First-principles data

Q: What does r²SCAN+rVV10 give for Pb2CrO5 [C2/m]?
A: The unit cell volume is 503.4 Å³, the number of formula units Z is 4 and the volume per atom is 15.73 Å³.

Task: estimate the r²SCAN result for intermetallic CeIrIn2 [Cmcm, #63].
Answer: unit-cell volume 365.6 Å³, number of formula units Z 4 and volume per atom 22.85 Å³

Task: estimate the PET-MAD-S 1.6 (machine-learned potential) result for In4N3P [Cm, #8].
Answer: unit-cell volume (32 atoms) 567.7 Å³

Q: What does r²SCAN give for K2Sn2W3O12 [I213]?
A: The volume of the conventional unit cell is 1523 Å³ and the number of formula units Z is 4.